DFT results

Calculations on CaPt2Zn (R-3m, rhombohedral) with r²SCAN yield a modulus of elasticity in shear of 58.0 GPa, an elastic modulus (E) of 152 GPa, a transverse contraction ratio of 0.31, a theoretical density of 11.5 g cm⁻³, a bulk modulus under hydrostatic loading of 133 GPa and an A^U of 0.34.
With r2SCAN+rVV10, we obtain for SSb4Te2 (R-3m, rhombohedral) a modulus of elasticity in shear of 20 GPa and an elastic modulus (E) of 49 GPa.
With r²SCAN, we obtain for barium monoferrite (BaFe2O4) (P63, hexagonal) a modulus of elasticity in shear of 29 GPa and an elastic modulus (E) of 77 GPa.
With r²SCAN, we obtain for Fe8Ga (R-3, rhombohedral) a modulus of elasticity in shear of 77 GPa and an elastic modulus (E) of 199 GPa.
Calculations on Ca2RuPtSn4 (Amm2) with r²SCAN yield a modulus of elasticity in shear of 39.4 GPa, an elastic modulus (E) of 101 GPa, a transverse contraction ratio of 0.28, a theoretical density of 7.85 g cm⁻³, a bulk modulus under hydrostatic loading of 76.4 GPa and an A^U of 0.92.
Calculations on NNi8 (Fm-3m, cubic) with r²SCAN yield a modulus of elasticity in shear of 68.4 GPa, an elastic modulus (E) of 186 GPa, a transverse contraction ratio of 0.36, a theoretical density of 8.80 g cm⁻³, a bulk modulus under hydrostatic loading of 220 GPa and an A^U of 0.16.
With r²SCAN, we obtain for Ir2FeGa (P42/mmc) a modulus of elasticity in shear of 89 GPa and an elastic modulus (E) of 239 GPa.
Calculations on Li12Ca2La2Te3 (P4/nmm) with GGA-PBEsol yield a modulus of elasticity in shear of 13 GPa and an elastic modulus (E) of 33 GPa.
Calculations on BiCo2O6 (P-31m) with r2SCAN+U yield a modulus of elasticity in shear of 86 GPa and an elastic modulus (E) of 224 GPa.
Calculations on In2Li2S6Si (Cc, monoclinic) with r2SCAN+rVV10 yield a modulus of elasticity in shear of 20 GPa and an elastic modulus (E) of 49 GPa.
Calculations on O8SSc2Se2Zr4 (P3m1, trigonal) with r2SCAN+rVV10 yield a modulus of elasticity in shear of 47 GPa and an elastic modulus (E) of 120 GPa.
Calculations on Ba3Rh7Zn2 (R-3m, rhombohedral) with r²SCAN yield a modulus of elasticity in shear of 36.2 GPa, an elastic modulus (E) of 98.0 GPa, a transverse contraction ratio of 0.35, a theoretical density of 9.18 g cm⁻³, a bulk modulus under hydrostatic loading of 111 GPa and an A^U of 0.35.
With r²SCAN, we obtain for Al2MgO6Sn (R3, rhombohedral) a modulus of elasticity in shear of 120 GPa and an elastic modulus (E) of 303 GPa.
Calculations on TiTa6Ru2 (C2/m) with r²SCAN yield a modulus of elasticity in shear of 89.6 GPa, an elastic modulus (E) of 237 GPa, a transverse contraction ratio of 0.32, a theoretical density of 14.7 g cm⁻³, a bulk modulus under hydrostatic loading of 220 GPa and an A^U of 0.02.
With r²SCAN, we obtain for MoRuV2 (P4/mmm, tetragonal) a modulus of elasticity in shear of 120 GPa, an elastic modulus (E) of 312 GPa, a transverse contraction ratio of 0.30, a theoretical density of 9.01 g cm⁻³, a bulk modulus under hydrostatic loading of 258 GPa and an A^U of 0.38.
Calculations on V6W3Zn (P4/mmm) with r²SCAN yield a modulus of elasticity in shear of 55 GPa and an elastic modulus (E) of 151 GPa.
With r2SCAN+rVV10, we obtain for C32H28Co3N6O10 (P-1, triclinic) a modulus of elasticity in shear of 7.2 GPa, an elastic modulus (E) of 19.6 GPa, a transverse contraction ratio of 0.36, a theoretical density of 1.80 g cm⁻³, a bulk modulus under hydrostatic loading of 21.3 GPa and an A^U of 3.0.
Calculations on BiInTa2O8 (P-1) with r2SCAN+rVV10 yield a modulus of elasticity in shear of 72 GPa and an elastic modulus (E) of 186 GPa.
Calculations on Ga5Pt3Si (C2/c, monoclinic) with r²SCAN yield a modulus of elasticity in shear of 22.7 GPa, an elastic modulus (E) of 64.5 GPa, a transverse contraction ratio of 0.42, a theoretical density of 10.4 g cm⁻³, a bulk modulus under hydrostatic loading of 140 GPa and an A^U of 0.54.
With r²SCAN, we obtain for Y2RhSnSi (C2/m) a modulus of elasticity in shear of 56.0 GPa, an elastic modulus (E) of 140 GPa, a transverse contraction ratio of 0.25, a theoretical density of 6.52 g cm⁻³, a bulk modulus under hydrostatic loading of 93.8 GPa and an A^U of 0.13.
With r²SCAN, we obtain for Ag2CaS4Sn (P-42m, tetragonal) a modulus of elasticity in shear of 11 GPa and an elastic modulus (E) of 30 GPa.
Calculations on Ge5O25V6 (R-3, rhombohedral) with r²SCAN yield a modulus of elasticity in shear of 33 GPa and an elastic modulus (E) of 76 GPa.
Calculations on Y2MgAg (P4/mmm) with r²SCAN yield a modulus of elasticity in shear of 31.5 GPa, an elastic modulus (E) of 79.5 GPa, a transverse contraction ratio of 0.26, a theoretical density of 5.06 g cm⁻³, a bulk modulus under hydrostatic loading of 55.5 GPa and an A^U of 0.72.
With r2SCAN+rVV10, we obtain for LaPdSb3 (Pbcm, orthorhombic) a modulus of elasticity in shear of 37.3 GPa, an elastic modulus (E) of 95.9 GPa, a transverse contraction ratio of 0.29, a theoretical density of 7.79 g cm⁻³, a bulk modulus under hydrostatic loading of 74.3 GPa and an A^U of 0.13.
Calculations on GeH2Rb2 (P-1, triclinic) with r²SCAN yield a modulus of elasticity in shear of 3 GPa and an elastic modulus (E) of 8 GPa.
With r²SCAN, we obtain for NdPt5 (P6/mmm) a modulus of elasticity in shear of 79.1 GPa, an elastic modulus (E) of 210 GPa, a transverse contraction ratio of 0.33, a theoretical density of 16.8 g cm⁻³, a bulk modulus under hydrostatic loading of 200 GPa and an A^U of 0.11.
With r2SCAN+rVV10, we obtain for C10H18Cu2N4O10 (P-1, triclinic) a modulus of elasticity in shear of 9.8 GPa, an elastic modulus (E) of 26.2 GPa, a transverse contraction ratio of 0.33, a theoretical density of 2.05 g cm⁻³, a bulk modulus under hydrostatic loading of 23.6 GPa and an A^U of 6.0.
With r²SCAN, we obtain for PtB (P-3m1) a modulus of elasticity in shear of 68.0 GPa, an elastic modulus (E) of 184 GPa, a transverse contraction ratio of 0.36, a theoretical density of 14.7 g cm⁻³, a bulk modulus under hydrostatic loading of 210 GPa and an A^U of 0.86. As measured, PtB (hexagonal, P63/mmc) has a density of 17.25 g/cm³ (theoretical density from lattice).
Calculations on Ir4Sb3Sr2Zn (P-4m2, tetragonal) with r²SCAN yield a modulus of elasticity in shear of 37.2 GPa, an elastic modulus (E) of 101 GPa, a transverse contraction ratio of 0.36, a theoretical density of 10.8 g cm⁻³, a bulk modulus under hydrostatic loading of 124 GPa and an A^U of 0.35.
Calculations on MgSc2Zr5 (Amm2, orthorhombic) with r²SCAN yield a modulus of elasticity in shear of 34.8 GPa, an elastic modulus (E) of 90.4 GPa, a transverse contraction ratio of 0.30, a theoretical density of 5.05 g cm⁻³, a bulk modulus under hydrostatic loading of 75.1 GPa and an A^U of 0.04.
With r²SCAN, we obtain for Cu2InO4Y (P-3m1, trigonal) a modulus of elasticity in shear of 36.0 GPa, an elastic modulus (E) of 99.0 GPa, a transverse contraction ratio of 0.37, a theoretical density of 5.64 g cm⁻³, a bulk modulus under hydrostatic loading of 126 GPa and an A^U of 3.0.
Calculations on As4CdGa2Ge (I-42m, tetragonal) with r2SCAN+rVV10 yield a modulus of elasticity in shear of 39 GPa and an elastic modulus (E) of 98 GPa.